Calculated properties

[BEEF-vdW] Li2GeBr4 [I4/mmm]: formation energy = -1.1 eV/atom
[mTASK] rhombohedral Rb4BeAsP [R3m], on the lattice of Cs4BeAsP: effective mass of electrons = 0.41 mₑ
[r²SCAN with spin–orbit coupling] tetragonal YAsOSe2 [P4/nmm], holes (remark: The undoped crystal's own electrons and holes change the coefficient by 10 μV/K or more up to 10¹⁸ per cm³ at 300 K, up to 10¹⁹ at 600 K and up to 10²⁰ at 900 K, and the second set's often at heavier doping and lower temperature too. Those values, of which some even have their sign reversed, hang on the gap, and on giving electrons and holes the same relaxation time. r2SCAN usually makes a gap too narrow): thermopower at room temperature for a doping level of 1e+19 cm⁻³ = 166 μV/K, thermopower at room temperature for a doping level of 1e+20 cm⁻³ = 31 μV/K, thermopower at room temperature for a doping level of 1e+21 cm⁻³ = 72 μV/K
[r²SCAN+rVV10] trigonal RbGaAl2I8 [P-3]: distance to the convex hull = 16 meV per atom, energy of cohesion = 2.77 eV/atom, mass density = 4.07 g/cm3, formation energy with SOC = -0.842 eV/atom
[r²SCAN with spin–orbit coupling] orthorhombic ordered Ga0.25Al0.75N [Pmn2_1], holes: largest ratio of power factor to scattering time at room temperature with a thermopower of at least 100 μV/K in magnitude = 9.7 ×10¹⁰ W/(m K² s)
[r²SCAN+rVV10] triclinic C18H16BrS8 [P-1]: optical dielectric constant (real part, 633 nm) = 4.9, imaginary permittivity ε″ at 633 nm = 1.4
[DFT (r2SCAN)] orthorhombic MnAu8In2 [Immm]: plasma energy ħω_p = 6.33 eV, rms Fermi velocity ⟨v_F²⟩^(1/2) = 9.33 ×10⁵ m/s, electrical resistivity times electron MFP = 12.1 ×10⁻¹⁶ Ω m², lowest plasma frequency ω_p = 6.01 eV, ħω_p (max) = 6.60 eV, product of bulk resistivity and mean free path (ρ_0λ) along the optimal axis = 11.7 ×10⁻¹⁶ Ω m²
[DFT (r2SCAN)] tetragonal Ba2CuIO6 [I4/mmm]: mean atomic volume = 14 Å³ per atom